DFT results

According to HSE06+D3(BJ), Pt3S4O2 [R3] has a unit-cell volume (hexagonal axes, 27 atoms) of 408.0 Å³.
At the r2SCAN level, Mg₂Ni₄AsP₃ [Amm2] shows a volume of the conventional unit cell of 273.9 Å³, a number of formula units Z of 2 and a volume per atom of 13.69 Å³.
At the r2SCAN level, RbNaMgBr3Cl [Pmc21] shows a unit cell volume (Z = 4) of 791.8 Å³ and a volume per atom of 28.28 Å³.
At the r2SCAN level, Pt₆Al₃Ge₂Si [P2₁] shows a volume of the conventional unit cell (24 atoms) of 359.8 Å³ and a volume per atom of 14.99 Å³.
At the PBEsol level, CoGa₃ [P4/mmm] shows a cell volume (4 atoms) of 57.76 Å³ and a volume per atom of 14.44 Å³.
At the SevenNet-l3i5 (machine-learned potential) level, Ba₂PrSbO₆ [Fm3̄m] shows a cell volume of 661.0 Å³ and a number of formula units Z of 4.
At the SevenNet-0 (machine-learned potential) level, MoCu₂ [I4/mmm] shows a volume of the conventional unit cell (6 atoms) of 79.43 Å³.
According to SevenNet-0 (machine-learned potential), AgAu₂In [F4̄3m] has a unit-cell volume of 306.0 Å³, a number of formula units Z of 4 and a volume per atom of 19.13 Å³.
At the PET-MAD-S 1.6 (machine-learned potential) level, Cu₂HgSnTe₄ [I4̄] shows a unit cell volume (16 atoms) of 486.1 Å³ and a volume per atom of 30.38 Å³.
At the r2SCAN level, Ru2AlSi [Fm-3m] shows a unit cell volume of 202.2 Å³ and a number of formula units Z of 4.
According to r2SCAN, YGe₃ [Pm3̄m] has a unit cell volume (Z = 1) of 79.65 Å³.
According to r²SCAN+rVV10, Ba2Zn2I [R-3m] has a unit-cell volume (hexagonal axes) of 516.0 Å³ and a number of atoms in the cell of 15.
According to r2SCAN, perovskite BaZrS₃ [Pnma] has a cell volume V (Z = 4) of 503.0 Å³.
At the SCAN+rVV10 level, NaIn₃Sb₂Te₂ [P4̄m2] shows a conventional cell volume (8 atoms) of 288.7 Å³.
According to PBEsol, KHV₂O₆ [R3] has a cell volume (hexagonal axes, 30 atoms) of 371.4 Å³.
At the r2SCAN level, AlB2 [I41/amd] shows a volume of the unit cell of 99.60 Å³, a number of atoms in the cell of 12 and a volume per atom of 8.300 Å³.